Calculated properties

r2SCAN predicts that monoclinic OsCd₂MgO₆ [P2₁/c] has an average net Bader charge per Mg atom of 1.77 e, an average net Bader charge per Cd atom of 1.35 e, an average net Bader charge per Os atom of 2.56 e and an average net Bader charge per O atom of -1.17 e.